First-principles data

r2SCAN+rVV10 run on NaLaP2Se6 (space group P-1) finished: mean Na Bader volume = 10.7 Å³, mean La Bader volume = 21.8 Å³, mean P Bader volume = 14.5 Å³, mean Se Bader volume = 33.6 Å³
r²SCAN run on SrZnF4 (space group I41/a) finished: frequency of the highest polar LO mode = 505 cm⁻¹
r²SCAN run on YTaRh2 (space group P4/mmm) finished: formation enthalpy = -0.63 eV atom⁻¹
WC run on CsAlSi (space group P-6m2) finished: single-crystal elastic constant C44 = 11.96 GPa, ν_VRH = 0.231, longitudinal sound velocity v_l (polycrystalline) = 4.299 km s⁻¹, transverse sound velocity v_t of the polycrystalline aggregate = 2.542 km s⁻¹, θ_D^el = 264.9 K
LDA run on Ag2B (space group P63/mmc) finished: DOS within ~0.4 eV of E_F = 0.325 states/eV per atom
PBEsol+DMFT at 600 K with a fixed double counting run on Fe2NiPdAl4 (space group P4/mmm), double counting: fixed, bands: pbesol, kelvin: 600 finished: relative DMFT spectral weight of the magnetic ions at the poorer gap edge (taken as 0 for no gap or a gap set by a wide band) = 0.00 %
r²SCAN run on tetragonal BaNi2As2 (space group I4/mmm) finished: bulk modulus = 70 GPa
r2SCAN+rVV10 run on ZrSnS3 (space group Pnma), (001) facet, outermost layer S, subsurface Sn, from the bulk band edges finished: E_vac − E_CBM = 4.58 eV
HSE06 run on perovskite magnesium metagermanate finished: formation enthalpy = -2.11 eV atom⁻¹; vs experimental value: MgGeO3 (phase not stated): formation enthalpy = -1208.3 kJ/mol, or -2.5046 eV/atom (298 K)
r2SCAN+rVV10 run on LaBi5O9 (space group Cm) finished: formation enthalpy = -1.70 eV atom⁻¹
HSE06 run on iron thiogallate (FeGa2S4) (space group I-42m) finished: computed energy band gap = 2.73 eV
Slack's formula on r2SCAN+U's elastic constants run on PbBiMnO4 (space group P21/c) finished: lattice thermal conductivity estimated with the Slack equation at room temperature = 0.6 W m⁻¹ K⁻¹
r²SCAN run on Y2MgIr5B2 (space group P4/mbm) finished: interband ε_2 at 0.5 eV = 21, interband ε_2 at 0.75 eV = 15, interband ε_2 at 1 eV = 16, interband ε_2 at 1.25 eV = 18, interband ε_2 at 1.5 eV = 21, interband ε_2 at 2 eV = 22
r2SCAN+SOC run on C11H6AgNO4 (space group P-1) finished: r2SCAN band gap with spin-orbit coupling = 2.39 eV
r2SCAN+rVV10 run on LaYSb (space group P4/nmm) finished: d ln μ/d ln V of the magnetic moment μ = -0.09, bulk modulus B = 60.3 GPa
SevenNet-0 (machine-learned potential) run on SrLaBiS (space group R3m) finished: formation enthalpy = -1.51 eV atom⁻¹